We ran DFT (r2SCAN) on C replacing P in Y₆SbP₂Se₃ [P1̄] (1 in 6) and found that its substitution energy E_sub is 2.62 eV.